Computed values

- rhombohedral Sr2ZnSbO6 [R-3]: DFT (r2SCAN) energy above hull 66 meV/atom, cohesive energy 4.63 eV/atom, states at Fermi level 0.50 per eV per atom, unenhanced Sommerfeld coefficient 11.9 mJ/(mol K²), density 5.99 g/cm³, formation energy with spin-orbit coupling -2.166 eV/atom
- tetragonal CoNiSi4 [P4/mmm]: r2SCAN+DMFT at 600 K with a fixed double counting magnetic ions' share of the states at the poorer edge of the gap by DMFT, taken as 0 if there is no gap or a wide band sets it 0.00 %, electronic heat capacity coefficient by DMFT 2.406 mJ/(mol K²)
- Y2ScCu6 [P6/mmm]: DFT (r2SCAN) energy above hull 46 meV/atom, cohesive energy 4.16 eV/atom, states at Fermi level 0.61 per eV per atom, unenhanced Sommerfeld coefficient 12.87 mJ/(mol K²), density 6.44 g/cm³
- Y2RhGe2 [C2/m]: DFT (r2SCAN) energy above hull 0.0 meV/atom, cohesive energy 5.32 eV/atom, states at Fermi level 0.40 per eV per atom, unenhanced Sommerfeld coefficient 4.70 mJ/(mol K²), density 6.86 g/cm³
- orthorhombic Mg2PdCuGe2 [Ibam]: DFT (r2SCAN) energy above hull 39 meV/atom, cohesive energy 3.52 eV/atom, states at Fermi level 0.37 per eV per atom, unenhanced Sommerfeld coefficient 5.22 mJ/(mol K²), density 5.91 g/cm³
- La4Zr3O12 [P-1]: DFT (r2SCAN) vibrational entropy (50 K) 27 J/(mol K), vibrational entropy (100 K) 103 J/(mol K), vibrational entropy (200 K) 272 J/(mol K), vibrational entropy (298 K) 412 J/(mol K), vibrational entropy (600 K) 707 J/(mol K), vibrational entropy (1000 K) 940 J/(mol K)
- BiSnSbO6 [P-31c]: DFT (r2SCAN) vibrational entropy (50 K) 17.1 J/(mol K), vibrational entropy (100 K) 53.1 J/(mol K), vibrational entropy (200 K) 125.1 J/(mol K), vibrational entropy (298 K) 187.2 J/(mol K), vibrational entropy (600 K) 322.2 J/(mol K), vibrational entropy (1000 K) 431.1 J/(mol K)
- orthorhombic Au3Al [Immm]: DFT (r2SCAN) energy above hull 37 meV/atom, cohesive energy 3.68 eV/atom, states at Fermi level 0.22 per eV per atom, unenhanced Sommerfeld coefficient 2.08 mJ/(mol K²), density 15.21 g/cm³, formation energy with spin-orbit coupling -0.232 eV/atom
- hexagonal Zr3CoAl3Sn2(10-10) surface [P-62m], 18.1 Å film: PBEsol+DMFT electronic heat capacity coefficient γ 24.786 mJ/(mol K²)
- rhombohedral NiSnSb(0001) surface [R-3m], 7.0 Å film: PBEsol+DMFT electronic heat capacity coefficient γ 4.278 mJ/(mol K²)
- orthorhombic MgZr3Ir2NiZn2 [Amm2]: PBEsol+DMFT electronic heat capacity coefficient γ 15.408 mJ/(mol K²)
- La2NiSn4 [Amm2]: DFT (r2SCAN) energy above hull 0.0 meV/atom, cohesive energy 4.37 eV/atom, states at Fermi level 0.43 per eV per atom, unenhanced Sommerfeld coefficient 7.07 mJ/(mol K²), density 7.30 g/cm³, formation energy with spin-orbit coupling -0.717 eV/atom
- tetragonal GaRh3 [I4/mmm]: PBEsol+DMFT electronic heat capacity coefficient γ 7.168 mJ/(mol K²)
- tetragonal Y4Fe3IrSi4 [P-4m2]: DFT (r2SCAN) energy above hull 69 meV/atom, cohesive energy 5.36 eV/atom, states at Fermi level 0.57 per eV per atom, unenhanced Sommerfeld coefficient 16.2 mJ/(mol K²), density 6.26 g/cm³, formation energy with spin-orbit coupling -0.666 eV/atom
- hexagonal HfTiAl [P6_3/mmc]: r2SCAN, harmonic, at constant volume harmonic heat capacity at 298 K by r2SCAN 68.4 J/(mol K)
- rock salt RuH: PBEsol+DMFT electronic heat capacity coefficient γ 3.300 mJ/(mol K²)